{"formula": "Sc3AlN4", "sg": "R-3m", "xc": "DFT-PBE", "cell volume V (hexagonal axes, 24 atoms) [Å³]": 259.0, "volume per atom [Å³]": 10.79}
{"formula": "Li3Ni2O2F3", "sg": "I4/mmm", "xc": "PBE+U", "cell volume V (20 atoms) [Å³]": 177.8, "volume per atom [Å³]": 8.890}
{"formula": "SrCu2O4", "sg": "Pmna", "xc": "PBEsol+U", "cell volume V (14 atoms) [Å³]": 188.8}
{"formula": "Hg4SSe2Te", "sg": "R3m", "xc": "DFT-r2SCAN", "cell volume V (hexagonal axes) [Å³]": 724.5, "number of formula units Z": 3}